## RbCe2S4 (Pnma)
r2SCAN+rVV10 results
distance between the nearest cerium and sulfur atoms: 2.75 Å
distance between the nearest rubidium and sulfur atoms: 3.34 Å

## InGaUCl6 (P-31c)
r2SCAN+U results
distance between the nearest uranium and chlorine atoms: 2.64 Å
distance between the nearest gallium and chlorine atoms: 2.99 Å
distance between the nearest indium and chlorine atoms: 3.19 Å

## MgBeSe2 (Cm)
r2SCAN results
distance between the nearest beryllium and selenium atoms: 2.23 Å
distance between the nearest magnesium and selenium atoms: 2.53 Å

## ScZr4S8 (R-3m)
r2SCAN results
distance between the nearest zirconium and sulfur atoms: 2.55 Å
distance between the nearest scandium and sulfur atoms: 2.58 Å

## TlMgSbI6 (P312)
r2SCAN+rVV10 results
distance between the nearest magnesium and iodine atoms: 2.92 Å
distance between the nearest antimony and iodine atoms: 3.03 Å
distance between the nearest thallium and iodine atoms: 3.42 Å

## Ba8IrAu2 (C2/m)
r2SCAN results
distance between the nearest barium and iridium atoms: 3.04 Å
distance between the nearest barium and gold atoms: 3.20 Å

## Li2CaLuF8 (I-4)
r2SCAN results
distance between the nearest lithium and fluorine atoms: 1.87 Å
distance between the nearest lutetium and fluorine atoms: 2.19 Å
distance between the nearest calcium and fluorine atoms: 2.32 Å

## Ag2PbSeS (I4cm)
r2SCAN+rVV10 results
distance between the nearest silver and sulfur atoms: 2.52 Å
distance between the nearest lead and sulfur atoms: 2.69 Å
distance between the nearest silver and selenium atoms: 2.71 Å

## TiGaSi (Cmcm)
r2SCAN results
closest Si–Si contact distance: 2.46 Å
closest Ga–Ga contact distance: 2.57 Å
distance between the nearest titanium and silicon atoms: 2.60 Å

## Tl3SBr (C2/m)
r2SCAN+rVV10 results
distance between the nearest thallium and sulfur atoms: 2.85 Å
distance between the nearest thallium and bromine atoms: 3.30 Å

## BaIrIn2 (Cmcm)
r2SCAN results
distance between the nearest iridium and indium atoms: 2.79 Å
distance between the nearest barium and iridium atoms: 3.14 Å

## ordered TiIn0.75Ga0.25 (P4/mmm)
r2SCAN results
distance between the nearest titanium and gallium atoms: 2.77 Å
closest In–In contact distance: 2.94 Å
closest Ti–Ti contact distance: 2.94 Å

## Li2AgLaCl6 (R3)
r2SCAN results
distance between the nearest lithium and chlorine atoms: 2.49 Å
distance between the nearest silver and chlorine atoms: 2.67 Å
distance between the nearest lanthanum and chlorine atoms: 2.77 Å

## MnInMoF6 (P-31c)
r2SCAN+U results
distance between the nearest molybdenum and fluorine atoms: 2.07 Å
distance between the nearest manganese and fluorine atoms: 2.13 Å
distance between the nearest indium and fluorine atoms: 2.74 Å

## Li4ZnSeO6 (C2)
r2SCAN results
distance between the nearest selenium and oxygen atoms: 1.80 Å
distance between the nearest lithium and oxygen atoms: 2.01 Å
distance between the nearest zinc and oxygen atoms: 2.07 Å

## FrNb(PO4)2 (C2/m)
r2SCAN results
distance between the nearest phosphorus and oxygen atoms: 1.48 Å
distance between the nearest niobium and oxygen atoms: 1.94 Å
distance between the nearest francium and oxygen atoms: 3.23 Å

## Zr2Cu5Al (Pbam)
r2SCAN results
distance between the nearest copper and aluminum atoms: 2.39 Å
closest Cu–Cu contact distance: 2.48 Å
distance between the nearest zirconium and copper atoms: 2.65 Å

## CdH3SI3 (Pm)
r2SCAN+rVV10 results
distance between the nearest hydrogen and sulfur atoms: 1.37 Å
distance between the nearest hydrogen and iodine atoms: 2.39 Å
distance between the nearest cadmium and iodine atoms: 2.72 Å

## La2Fe5Si4 (Fmmm)
r2SCAN results
distance between the nearest iron and silicon atoms: 2.31 Å
distance between the nearest lanthanum and silicon atoms: 3.16 Å

## La3CoTe (P63/m)
r2SCAN+rVV10 results
closest Co–Co contact distance: 2.31 Å
distance between the nearest lanthanum and cobalt atoms: 2.74 Å
distance between the nearest lanthanum and tellurium atoms: 3.36 Å

## HfTi2NiPd3As4 (Pm)
r2SCAN results
distance between the nearest nickel and arsenic atoms: 2.36 Å
distance between the nearest palladium and arsenic atoms: 2.44 Å
distance between the nearest titanium and arsenic atoms: 2.57 Å
distance between the nearest hafnium and arsenic atoms: 2.67 Å

## Rb2In3Br8 (C2/m)
r2SCAN+rVV10 results
distance between the nearest indium and bromine atoms: 2.64 Å
distance between the nearest rubidium and bromine atoms: 3.30 Å

## CrCoPt6 (P4/mmm)
r2SCAN results
distance between the nearest cobalt and platinum atoms: 2.73 Å
closest Pt–Pt contact distance: 2.73 Å
distance between the nearest chromium and platinum atoms: 2.74 Å

## LaNiCN (P4/nmm)
r2SCAN results
distance between the nearest carbon and nitrogen atoms: 1.39 Å
distance between the nearest nickel and carbon atoms: 2.16 Å
distance between the nearest lanthanum and nitrogen atoms: 2.58 Å